First-principles data

compound & space group & functional & result \\
\hline
Tl4SiS4 & No. 82 & GGA-PBE & calculated least direct gap 1.69 eV \\
Li3NbS4 & I-42m & r²SCANh & calculated band gap 3.40 eV \\